When the (100) surface of chalcopyrite CaGeN2 (top layer N, then a half layer of N and Ca2Ge2, from the bulk band edges) is calculated with r²SCAN, the surface electron affinity is 1.57 eV.
When orthorhombic intermetallic LiSr4Ag3 in Pmm2 is calculated with r²SCAN, the interband ε2 (0.5 eV) is 64, the interband ε2 (0.75 eV) is 46, the interband ε2 (1 eV) is 25, the interband ε2 (1.25 eV) is 17, the interband ε2 (1.5 eV) is 14 and the interband ε2 (2 eV) is 5.7.
We ran r2SCAN+rVV10 on a film of cubic Cu3NbSe4(110) on tetragonal CuGaS2(101) and found that its work of separation is 0.715 J/m², its shortest distance across is 2.13 Å and its interface dipole is -0.804 eV.
We ran r2SCAN + SOC on holes in Sr3Ag2Sc2O5S2 in I4/mmm and found that its Seebeck coefficient at 600 K (doping 1e+18 per cm³) is 680 μV/K, its Seebeck coefficient at 600 K (doping 1e+19 per cm³) is 482 μV/K, its Seebeck coefficient at 600 K (doping 1e+20 per cm³) is 283 μV/K and its Seebeck coefficient at 600 K (doping 1e+21 per cm³) is 91 μV/K.
When trigonal Ga2AlN2P in P3m1 (under biaxial strain of +1% in the (11-20) plane) is calculated with PET-OMAD-S (machine-learned potential), the energy relative to the unstrained cell is 2.125 meV/atom and the mean in-plane stress, positive in tension is 2.502 GPa.
We ran r2SCAN+rVV10 on monoclinic K2NpBr4Cl2 in C2/m and found that its sizes of spin moments (with spin-orbit coupling, Np) is 2.73 μB.
When orthorhombic intermetallic Sr2IrPtIn4 in Amm2 is calculated with PET-OMat-S (machine-learned potential), the formation energy is -0.55 eV per atom.
When the (10-1) surface of monoclinic YP3O9 in P21/m (top layer 2 O, then 2 O (out of P2O2), O, 2 P (out of P2O2), PO, 2 O and 2 O, from the bulk band edges) is calculated with HSE06, the surface electron affinity is 3.30 eV.